amorphous 63ZrO2–31SiO2–6HfO2 (mol%) | r²SCAN+rVV10 (remark: a learned potential made the glass) | vibrational entropy S_vib at 300 K 2.12 k_B per atom | ZPVE 79.2 meV/atom
a-As12Se88 | r²SCAN+rVV10 (remark: a learned potential made the glass) | vibrational entropy S_vib at 300 K 5.33 k_B per atom | ZPVE 24.5 meV/atom
a-Y0.55Hf0.45O1.109N0.41 | r²SCAN+rVV10 (remark: a learned potential made the glass) | vibrational entropy S_vib at 300 K 2.60 k_B per atom | ZPVE 62.3 meV/atom
amorphous 61.7HfO2–14.3Sc2O3–24ZrO2 (mol%) | r²SCAN+rVV10 (remark: a learned potential made the glass) | vibrational entropy S_vib at 300 K 2.33 k_B per atom | ZPVE 67.9 meV/atom
a-Y0.39Hf0.31Zr0.3O1.119N0.457 | r²SCAN+rVV10 (remark: a learned potential made the glass) | vibrational entropy S_vib at 300 K 2.48 k_B per atom | ZPVE 64.4 meV/atom
amorphous 74.2SiO2–17P2O5–8.8Al2O3 (mol%) | r²SCAN+rVV10 (remark: a learned potential made the glass) | vibrational entropy S_vib at 300 K 1.73 k_B per atom | ZPVE 104 meV/atom
a-C46N30Si24 (2.791 g/cm3) | r²SCAN+rVV10 (remark: a learned potential made the glass) | vibrational entropy S_vib at 300 K 0.957 k_B per atom | ZPVE 134 meV/atom
a-Si0.91Zr0.09O1.021N0.653 | r²SCAN+rVV10 (remark: a learned potential made the glass) | vibrational entropy S_vib at 300 K 1.52 k_B per atom | ZPVE 105 meV/atom
amorphous 78In2O3–22Ga2O3 (mol%) | r²SCAN+rVV10 (remark: a learned potential made the glass) | vibrational entropy S_vib at 300 K 2.63 k_B per atom | ZPVE 62.0 meV/atom
amorphous Si69H31 at 1.891 g/cm³ | r²SCAN+rVV10 (remark: a learned potential made the glass) | vibrational entropy S_vib at 300 K 2.00 k_B per atom | ZPVE 104 meV/atom
amorphous Hf70Y30 oxide | r²SCAN+rVV10 (remark: a learned potential made the glass) | vibrational entropy S_vib at 300 K 2.50 k_B per atom | ZPVE 64.9 meV/atom
Fe39Co34B27 amorphous alloy | r2SCAN meta-GGA (remark: a learned potential made the glass) | vibrational entropy S_vib at 300 K 2.80 k_B per atom | ZPVE 53.5 meV/atom
amorphous Fe61B24Zr15 | r2SCAN meta-GGA (remark: a learned potential made the glass) | vibrational entropy S_vib at 300 K 3.05 k_B per atom | ZPVE 49.5 meV/atom
amorphous 56.2ZrO2–39.6HfO2–4.2Lu2O3 (mol%) | r²SCAN+rVV10 (remark: a learned potential made the glass) | vibrational entropy S_vib at 300 K 2.37 k_B per atom | ZPVE 67.0 meV/atom
amorphous 45BaO–32ZnO–23SiO2 (mol%) | r²SCAN+rVV10 (remark: a learned potential made the glass) | vibrational entropy S_vib at 300 K 3.02 k_B per atom | ZPVE 63.3 meV/atom
a-C61H39 (1.629 g/cm3) | r²SCAN+rVV10 (remark: a learned potential made the glass) | vibrational entropy S_vib at 300 K 0.743 k_B per atom | ZPVE 220 meV/atom